[r2SCAN] amorphous germanium silicon aluminum oxide (Ge0.68Si0.17Al0.15O1.925) (remark: a learned potential made the glass): εs = 5.464